We ran r2SCAN on Yb3Pd2Ga9 (Immm) and found that its unit-cell volume is 501.5 Å³ and its number of formula units Z is 2.
When InNb4Te4Se4 (R3m) is calculated with r²SCAN+rVV10, the unit-cell volume (hexagonal axes) is 1034 Å³ and the number of formula units Z is 3.
We ran r²SCAN0 on Sc11Ga20TcO48 (F222) and found that its unit-cell volume (Z = 4) is 3373 Å³.
When CaAlSbO4 (P2_1/c) is calculated with r2SCAN, the unit-cell volume (28 atoms) is 404.3 Å³.
When SnGe2C (P-6m2) is calculated with PBE, the unit-cell volume is 160.8 Å³ and the number of formula units Z is 2.
When ZrHfC2 (P4/mmm) is calculated with r2SCAN, the unit-cell volume is 51.12 Å³ and the number of formula units Z is 1.
When indium monoselenide (C2/m) is calculated with HSE06+D3(BJ), the unit-cell volume (Z = 12) is 664.5 Å³.
We ran HSE06 on NaGaIn2F6 (R-3m) and found that its unit-cell volume (hexagonal axes) is 460.7 Å³, its number of atoms in the cell is 30 and its volume per atom is 15.36 Å³.
When Ag2ZnGeTe4 (I-4) is calculated with LDA, the unit-cell volume is 466.1 Å³, the number of atoms in the cell is 16 and the volume per atom is 29.13 Å³.
We ran CHGNet 0.3.0 (machine-learned potential) on hexagonal close-packed osmium and found that its unit-cell volume is 28.72 Å³ and its number of atoms in the cell is 2.
When rock-salt KCl (Fm-3m) is calculated with PBE, the unit-cell volume (8 atoms) is 259.6 Å³ and the volume per atom is 32.46 Å³.
We ran PBEsol on tetragonal BaNi2As2 (I4/mmm) and found that its unit-cell volume (10 atoms) is 192.7 Å³ and its volume per atom is 19.27 Å³.
We ran r²SCAN+SOC on Hf3SnO8 (P-4m2) and found that its unit-cell volume is 134.4 Å³ and its number of atoms in the cell is 12.
When marcasite-type ruthenium dinitride is calculated with HSE06, the unit-cell volume (6 atoms) is 52.85 Å³ and the volume per atom is 8.809 Å³.
When Mg4InGa7Te16 (P-4) is calculated with r2SCAN, the unit-cell volume is 917.8 Å³ and the number of formula units Z is 1.
We ran SevenNet-l3i5 (machine-learned potential) on Al5P4As (Imm2) and found that its unit-cell volume (20 atoms) is 425.4 Å³.
When HgSnS2 (Amm2) is calculated with rev-vdW-DF2, the unit-cell volume is 190.5 Å³ and the number of formula units Z is 2.
We ran HSE06 on AgTaO3 (R-3c) and found that its unit-cell volume (hexagonal axes, Z = 6) is 364.5 Å³.
When MgTi36Si17N18 (P-6m2) is calculated with r2SCAN, the unit-cell volume is 885.6 Å³, the number of formula units Z is 1 and the volume per atom is 12.30 Å³.
When Hg12Cd11VO24 (C2/m) is calculated with r²SCANh, the unit-cell volume (Z = 2) is 1537 Å³ and the volume per atom is 16.01 Å³.
When GeScSbSe4 (I-4m2) is calculated with PET-OMat-S (machine-learned potential), the unit-cell volume (14 atoms) is 356.6 Å³.
We ran r2SCAN on La2AgP2O (C2/m) and found that its unit-cell volume is 509.2 Å³ and its number of formula units Z is 4.
When Cs3Cl2Br (P-3m1) is calculated with HSE06, the unit-cell volume is 273.2 Å³, the number of atoms in the cell is 6 and the volume per atom is 45.53 Å³.
We ran r2SCAN on TiMnFe2Ir2Al2 (C2) and found that its unit-cell volume is 214.2 Å³, its number of formula units Z is 2 and its volume per atom is 13.39 Å³.
We ran GFN1-xTB (tight binding) on wurtzite gallium phosphide (P6_3mc) and found that its unit-cell volume (4 atoms) is 90.12 Å³.
When Sr2ScTaO6 (C2/c) is calculated with PBEsol, the unit-cell volume is 516.9 Å³ and the number of atoms in the cell is 40.
When K4CdSb2 (R-3m) is calculated with PBEsol, the unit-cell volume (hexagonal axes, Z = 3) is 902.8 Å³ and the volume per atom is 42.99 Å³.
When CdMg5Te6 (P3m1) is calculated with PET-OMAD-S (machine-learned potential), the unit-cell volume is 401.8 Å³ and the number of atoms in the cell is 12.
We ran r2SCAN on CdZn2WAs4 (I-42m) and found that its unit-cell volume is 383.8 Å³ and its number of atoms in the cell is 16.
When TiAuZn (P4mm) is calculated with PBEsol, the unit-cell volume (6 atoms) is 93.12 Å³ and the volume per atom is 15.52 Å³.
When SrPt2ZnIn (I-4m2) is calculated with LDA, the unit-cell volume (Z = 2) is 203.3 Å³.
When AgCuCl2 (P3m1) is calculated with GFN1-xTB (tight binding), the unit-cell volume is 94.78 Å³ and the number of atoms in the cell is 4.